Computed values

## C17H16O3 (space group Pc)
r2SCAN+rVV10 results
shortest C–H bond length: 1.08 Å
shortest C–O bond length: 1.36 Å
NN C–C separation: 1.38 Å

## ordered ZrSe0.5S1.5 (space group C2/m)
r2SCAN+rVV10 results
shortest Zr–S bond length: 2.55 Å
shortest Zr–Se bond length: 2.69 Å

## RhFeLaP2 (space group I-4m2)
DFT (r2SCAN) results
shortest Fe–P bond length: 2.31 Å
shortest Rh–P bond length: 2.31 Å
shortest La–P bond length: 3.22 Å

## V4CrRu3 (space group Pmmm)
DFT (r2SCAN) results
shortest V–Cr bond length: 2.52 Å
shortest V–Ru bond length: 2.56 Å

## IrAlSrO6 (space group P312)
DFT (r2SCAN) results
shortest Al–O bond length: 1.89 Å
shortest Ir–O bond length: 1.90 Å
shortest Sr–O bond length: 2.52 Å

## C2H6N6 (space group P2_1/c)
r2SCAN+rVV10 results
shortest H–N bond length: 1.02 Å
shortest C–H bond length: 1.09 Å
NN N–N separation: 1.28 Å
shortest C–N bond length: 1.34 Å

## C8H7Br3N2O3 (space group P-1)
r2SCAN+rVV10 results
shortest C–Br bond length: 1.86 Å

## Zn2MnTeO6 (space group C2/c)
r2SCAN+U results
shortest Te–O bond length: 1.91 Å
shortest Zn–O bond length: 1.93 Å
shortest Mn–O bond length: 2.13 Å

## CrFeTlF6 (space group Cc)
r2SCAN+U results
shortest Cr–F bond length: 1.91 Å
shortest Fe–F bond length: 2.05 Å
shortest Tl–F bond length: 2.77 Å

## Al5Zn2 (space group C2/c)
DFT (r2SCAN) results
shortest Zn–Al bond length: 2.71 Å

## Ga12PtLa4 (space group Im-3m)
DFT (r2SCAN) results
shortest Pt–Ga bond length: 2.65 Å
NN Ga–Ga separation: 2.85 Å
shortest La–Ga bond length: 3.14 Å

## YbKBr3 (space group Cm)
r2SCAN+rVV10 results
shortest Yb–Br bond length: 2.80 Å
shortest K–Br bond length: 3.47 Å